crystal; symmetry; case; functional; remark; result
RbCuPdSe5; P21/m; interstitial H; r2SCAN, against HSE06's band edges; -; "donor transition level below the conduction band minimum 0.66 eV; trap depth of the deepest defect level, relative to the nearest band edge 0.66 eV; acceptor ionization energy ΔEA from the valence band edge 1.11 eV"
Ca6Sn2O; Fm-3m, no. 225; silver interstitial; a hydrogen-like model (on r2SCAN's band mass); a hydrogen-like estimate; "donor transition level below the conduction band minimum 0.00 eV; trap depth of the deepest defect level, relative to the nearest band edge 0.00 eV"
V2Te2O9; Fdd2, no. 43; antimony-on-tellurium substitution; r2SCAN, against HSE06's band edges; -; "donor transition level below the conduction band minimum 2.02 eV; acceptor ionization energy ΔEA from the valence band edge 1.57 eV; trap depth of the deepest defect level, relative to the nearest band edge 1.57 eV"